Simulation summary

Task: estimate the DFT (PBEsol) result for YFe3Ni2 (P6/mmm).
Answer: net magnetic moment 7.22 μB per formula unit

Task: estimate the r2SCAN+U result for MgCoPdO3 (Cm) (remark: the magnetic order is undecided).
Answer: net magnetic moment 3.0 μB per formula unit

Q: What does DFT (r2SCAN) give for Hf$_{2}$Mn$_{3}$N$_{5}$ (R$\bar{3}$m) (remark: the magnetic order is undecided)?
A: The net magnetic moment is 0.00 μB per formula unit.

Q: What does DFT (PBEsol) give for Ag$_{3}$TiZr$_{2}$ (P4/mmm) (remark: doubtful; another spin order may be lower)?
A: The net magnetic moment is 0.79 μB per formula unit.

Task: estimate the DFT (r2SCAN) result for Co$_{2}$MnBiO$_{6}$ (Cmcm) (remark: another spin order may be lower).
Answer: net magnetic moment 4.0 μB per formula unit

Task: estimate the DFT (r2SCAN) result for AuPd$_{7}$ (Fm$\bar{3}$m).
Answer: net magnetic moment 2.22 μB per formula unit

Q: What does DFT (r2SCAN) give for IrFe (Cm)?
A: The net magnetic moment is 0.00 μB per formula unit.

Q: What does DFT (r2SCAN) give for IrRh$_{9}$Fe$_{2}$ (P4/mmm)?
A: The net magnetic moment is 0.00 μB per formula unit.

Task: estimate the r2SCAN+U result for PaMnO$_{3}$ (R$\bar{3}$c).
Answer: net magnetic moment 4.0 μB per formula unit

Task: estimate the DFT (r2SCAN) result for Ba$_{5}$CAs$_{2}$ (P$\bar{3}$) (remark: the magnetic order is undecided).
Answer: net magnetic moment 0.66 μB per formula unit

Task: estimate the r2SCAN+rVV10 result for SnCu$_{3}$ (P6$_{3}$/mmc).
Answer: net magnetic moment 0.00 μB per formula unit

Task: estimate the DFT (r2SCAN) result for LiGe$_{2}$BN$_{4}$ (Pc).
Answer: net magnetic moment 0.00 μB per formula unit

Q: What does r2SCAN+rVV10 give for Y$_{21}$CsB$_{28}$Cl$_{14}$ (P$\bar{3}$)?
A: The net magnetic moment is 0.00 μB per formula unit.

Task: estimate the r2SCAN+U result for UGa$_{2}$PbI$_{8}$ (P2/m).
Answer: net magnetic moment 0.00 μB per formula unit

Q: What does DFT (r2SCAN) give for NiNpSi (Pnma)?
A: The net magnetic moment is 0.00 μB per formula unit.

Task: estimate the DFT (PBEsol) result for GaV$_{2}$N (P6$_{3}$/mmc).
Answer: net magnetic moment 0.00 μB per formula unit

Task: estimate the DFT (r2SCAN) result for Mn$_{4}$TiSc (R3m) (remark: the magnetic order is undecided).
Answer: net magnetic moment 3.70 μB per formula unit

Task: estimate the DFT (r2SCAN) result for magnesium antimonate (P$\bar{3}$1m).
Answer: net magnetic moment 0.00 μB per formula unit

Q: What does DFT (r2SCAN) give for CsKCu2TeS (Pmmn)?
A: The net magnetic moment is 0.00 μB per formula unit.

Q: What does r2SCAN+U give for FeCrCl4 (P-1)?
A: The net magnetic moment is 0.00 μB per formula unit.

Q: What does DFT (PBE) give for Ni2Ag3 (P-3m1)?
A: The net magnetic moment is 0.23 μB per formula unit.

Task: estimate the DFT (r2SCAN) result for Au$_{3}$Na$_{2}$RbTe$_{3}$ (R$\bar{3}$c).
Answer: net magnetic moment 0.00 μB per formula unit

Q: What does r2SCAN+rVV10 give for Ru$_{4}$SrCsAs$_{4}$ (P4/mmm)?
A: The net magnetic moment is 0.00 μB per formula unit.

Task: estimate the DFT (r2SCAN) result for ZrSc$_{3}$GeAs$_{3}$ (Pm$\bar{3}$m).
Answer: net magnetic moment 0.00 μB per formula unit

Q: What does r2SCAN+rVV10 give for K2CdSnO4 (P2/c)?
A: The net magnetic moment is 0.00 μB per formula unit.

Task: estimate the r2SCAN+U result for NiV3(PO4)4 (Pm).
Answer: net magnetic moment 7.00 μB per formula unit

Task: estimate the DFT (r2SCAN) result for trinickel silicide (P6$_{3}$/mmc).
Answer: net magnetic moment 0.00 μB per formula unit

Task: estimate the DFT (PBEsol) result for NiCd$_{5}$O$_{6}$ (P31m) (remark: another spin order may be lower).
Answer: net magnetic moment 2.21 μB per formula unit

Task: estimate the DFT-LDA result for RhPtCo$_{2}$ (Cmmm) (remark: another spin order may be lower).
Answer: net magnetic moment 4.23 μB per formula unit

Task: estimate the DFT (PBEsol) result for KTiOSe (Pmm2) (remark: another spin order may be lower).
Answer: net magnetic moment 1.0 μB per formula unit

Task: estimate the HSE06+D3 result for ZrScO$_{2}$Br$_{2}$ (Pmm2).
Answer: net magnetic moment 0.00 μB per formula unit

Task: estimate the PBE+U result for CuV$_{6}$NaO$_{12}$ (P2) (remark: another spin order may be lower).
Answer: net magnetic moment 8.0 μB per formula unit